Simulation summary

r²SCAN gives thomsenolite (NaCaAlF$_{6}$·H$_{2}$O) a hull distance of 0.0 meV/atom, an energy of cohesion of 4.77 eV atom⁻¹ and a ρ of 3.02 g cm⁻³. In experiments on NaCaAlF6·H2O (P21/c), the density is 2.981 g/cm³ (thomsenolite, single crystal, specific gravity, average of two measurements).
r2SCAN+U predicts that FeTiO3 in Cc has a hull distance of 25 meV/atom and a ρ of 4.79 g cm⁻³. In the lab, FeTiO3 (ilmenite, R-3) shows a density of 4.7 g/cm³ (specific gravity).
r2SCAN+rVV10 gives C$_{20}$H$_{20}$Cl$_{2}$N$_{2}$O$_{4}$ in P$\bar{1}$, no. 2 a hull distance of 246 meV/atom, an energy of cohesion of 4.90 eV atom⁻¹ and a ρ of 1.53 g cm⁻³.
r2SCAN+U+rVV10 predicts that VO(SO4)·3H2O in P21/c has a hull distance of 2 meV/atom and a ρ of 2.39 g cm⁻³. In the lab, (VO)SO4(H2O)3 (phase not stated) shows a density of 2.21 g/cm³.
r²SCAN predicts that double perovskite Ba$_{2}$CaTeO$_{6}$ has a hull distance of 0.0 meV/atom, an energy of cohesion of 5.18 eV atom⁻¹, a ρ of 6.01 g cm⁻³ and a ΔH$_{f}$ (incl. SOC) of -2.623 eV atom⁻¹. Experimentally, it has a density of 6.04 g/cm³ (perovskite-type, X-ray density).
r2SCAN+rVV10 predicts that Cl9 Cs3 P2 in P$\bar{3}$m1, no. 164 has a hull distance of 0.0 meV/atom, an energy of cohesion of 3.03 eV atom⁻¹ and a ρ of 3.23 g cm⁻³.
r2SCAN+U+rVV10 predicts that Cl6 Cr1 Cs4 in P4/mnc, no. 128 has a hull distance of 61 meV/atom and a ρ of 3.43 g cm⁻³.
r2SCAN+rVV10 predicts that CH$_{6}$GeI$_{3}$N$_{3}$ in P2$_{1}$/c, no. 14 has a hull distance of 30 meV/atom, an energy of cohesion of 3.54 eV atom⁻¹, a ρ of 3.37 g cm⁻³ and a ΔH$_{f}$ (incl. SOC) of -0.352 eV atom⁻¹.
r2SCAN+rVV10 gives Ga3 I4 Rb1 in Cmmm, no. 65 a hull distance of 158 meV/atom, an energy of cohesion of 2.57 eV atom⁻¹, a ρ of 4.37 g cm⁻³ and a ΔH$_{f}$ (incl. SOC) of -0.587 eV atom⁻¹.
r2SCAN+rVV10 predicts that cesium tetrathiotungstate in P2$_{1}$/m, no. 11 has a hull distance of 17 meV/atom, an energy of cohesion of 4.38 eV atom⁻¹, a ρ of 4.12 g cm⁻³ and a ΔH$_{f}$ (incl. SOC) of -1.195 eV atom⁻¹.
r2SCAN+rVV10 predicts that At3 Fr1 Rb2 in P$\bar{3}$m1, no. 164 has a hull distance of 23 meV/atom, a ρ of 5.10 g cm⁻³ and a ΔH$_{f}$ (incl. SOC) of -1.400 eV atom⁻¹.
r2SCAN+rVV10 gives Pu2 Sc1 Te6 Tl3 in C2/m, no. 12 a hull distance of 4 meV/atom, an energy of cohesion of 3.86 eV atom⁻¹, a ρ of 7.77 g cm⁻³ and a ΔH$_{f}$ (incl. SOC) of -1.000 eV atom⁻¹.
r2SCAN+rVV10 predicts that C$_{16}$H$_{20}$N$_{4}$O$_{4}$ in P$\bar{1}$, no. 2 has a hull distance of 172 meV/atom, an energy of cohesion of 4.82 eV atom⁻¹ and a ρ of 1.39 g cm⁻³.
r2SCAN+rVV10 predicts that Cu2 Rb2 Se4 U1 in C2/m, no. 12 has a hull distance of 0.0 meV/atom, an energy of cohesion of 4.14 eV atom⁻¹, a ρ of 6.08 g cm⁻³ and a ΔH$_{f}$ (incl. SOC) of -1.168 eV atom⁻¹.
r²SCAN gives BaSn(AsO4)2 in P-3 a hull distance of 14 meV/atom, an energy of cohesion of 4.72 eV atom⁻¹, a ρ of 5.02 g cm⁻³ and a ΔH$_{f}$ (incl. SOC) of -1.903 eV atom⁻¹.
r²SCAN gives Mg3 O11 Te4 in P$\bar{1}$, no. 2 a hull distance of 71 meV/atom, an energy of cohesion of 4.24 eV atom⁻¹, a ρ of 4.94 g cm⁻³ and a ΔH$_{f}$ (incl. SOC) of -1.706 eV atom⁻¹.
r²SCAN predicts that C2 Na1 O6 Ru1 in R$\bar{3}$, no. 148 has a hull distance of 1 meV/atom, an energy of cohesion of 5.42 eV atom⁻¹ and a ρ of 3.90 g cm⁻³.
r²SCAN gives F8 Na2 Np1 Sr1 in I$\bar{4}$m2, no. 119 a hull distance of 0.0 meV/atom, an energy of cohesion of 5.04 eV atom⁻¹, a ρ of 5.05 g cm⁻³ and a ΔH$_{f}$ (incl. SOC) of -3.764 eV atom⁻¹.
r2SCAN+rVV10 gives ordered PbTe$_{0.5}$Se$_{0.5}$ in R$\bar{3}$m, no. 166 a hull distance of 8 meV/atom, an energy of cohesion of 3.42 eV atom⁻¹, a ρ of 8.20 g cm⁻³ and a ΔH$_{f}$ (incl. SOC) of -0.472 eV atom⁻¹.
r2SCAN+rVV10 predicts that C$_{16}$H$_{15}$N$_{3}$O in P$\bar{1}$, no. 2 has a hull distance of 170 meV/atom, an energy of cohesion of 5.10 eV atom⁻¹ and a ρ of 1.36 g cm⁻³.
r2SCAN+rVV10 gives Cl6 La1 Na1 Pb1 in P$\bar{3}$1c, no. 163 a hull distance of 94 meV/atom, an energy of cohesion of 3.97 eV atom⁻¹, a ρ of 3.61 g cm⁻³ and a ΔH$_{f}$ (incl. SOC) of -2.118 eV atom⁻¹.
r²SCAN predicts that Cd1 F6 Li1 Pd1 in P4$_{2}$nm, no. 102 has a hull distance of 52 meV/atom, an energy of cohesion of 3.50 eV atom⁻¹ and a ρ of 4.91 g cm⁻³.
r²SCAN predicts that Cs3 H3 O8 P2 in Cm, no. 8 has a hull distance of 0.0 meV/atom, an energy of cohesion of 4.50 eV atom⁻¹ and a ρ of 3.74 g cm⁻³.
r2SCAN+U gives TlCoGaF6 in C2 a hull distance of 27 meV/atom, a ρ of 5.08 g cm⁻³ and a ΔH$_{f}$ (incl. SOC) of -2.504 eV atom⁻¹.